Calculations on the Sb_Si defect in CdI2-type SiS₂ with the study of a defect (r2SCAN+rVV10, against HSE06's band edges, with one trapped carrier's self-interaction removed) yield a defect formation energy E_f (EF at midgap, most favorable chemical potentials) of 0.79 eV. With r²SCAN, we obtain for S in dilute solid solution in rutile-type RuO₂ (remark: it replaces O; with a chemical potential of -1.79 eV for the replaced atom) an enthalpy of solution from the pure element of 1.07 eV. Calculations on the Li_Mg defect in MgHgSi₂P₄ (I4̄) with r2SCAN with HSE06 band edges yield a trap level Et − Ev (0/−) of 0.14 eV and a trap depth Ec − Et (0/−) of 2.06 eV. Calculations on the Cl_O defect in Sr₂Al₆O₁₁ (Pnnm) (at (x, y, z) = (0.06, 0.3, 0), Wyckoff 4g) with r2SCAN with HSE06 band edges (remark: further charges may be stable) yield a trap level Et − Ev (+/−) of 4.91 eV and a trap depth Ec − Et (+/−) of 1.02 eV.